With r2SCAN, we obtain for BaBiF6 (R-3m) a conventional cell volume (hexagonal axes) of 389.8 Å³ and a number of formula units Z of 3.

With PET-OMat-S (machine-learned potential), we obtain for LaCo2Ge2 (I4/mmm) a conventional cell volume (Z = 2) of 173.0 Å³.

Calculations on ScAl2B3N6 (P31m) with PBEsol yield a conventional cell volume of 105.5 Å³ and a number of formula units Z of 1.

Calculations on Ca2GeAs2 (Cmc2_1) with PBEsol yield a conventional cell volume of 474.6 Å³ and a number of formula units Z of 4.

Calculations on VNb3N4 (R-3m) with PBE yield a conventional cell volume (hexagonal axes, 24 atoms) of 247.1 Å³.

With mBEEF, we obtain for PtAl4Ga (P4/mmm) a conventional cell volume (Z = 1) of 105.3 Å³ and a volume per atom of 17.55 Å³.

Calculations on Heusler ZrAu2In (Fm-3m) with SCAN yield a conventional cell volume of 304.8 Å³ and a number of atoms in the cell of 16.

With SCAN+rVV10, we obtain for TaTiC (Cm) a conventional cell volume (Z = 6) of 238.6 Å³.

Calculations on cubic CaTiO3 (Pm-3m) with r²SCAN+D4 yield a conventional cell volume of 56.85 Å³ and a number of formula units Z of 1.

Calculations on Sr2Pd6BiP (Pmmn) with r2SCAN yield a conventional cell volume of 427.2 Å³, a number of atoms in the cell of 20 and a volume per atom of 21.36 Å³.

With SOGGA11, we obtain for Rh2GeSb (Pmc2_1) a conventional cell volume (Z = 2) of 138.6 Å³.

Calculations on In2Bi (P6/mmm) with SevenNet-0 (machine-learned potential) yield a conventional cell volume (Z = 1) of 88.05 Å³.